amorphous SiO2/HfO2 with an oxide layer of 75% W and 25% Y was studied in r2SCAN (remark: a learned potential made the glass), where its added thickness equals 3.93 Å and its energy per cation from its crystalline oxide equals -0.001 eV.
Within r2SCAN, a-SiO2/largely crystalline HfO2 with a layer of (Mo,Ta)Ox, Mo:Ta = 50:50 (remark: a learned potential made the glass) is found to have an added thickness of 3.943 Å.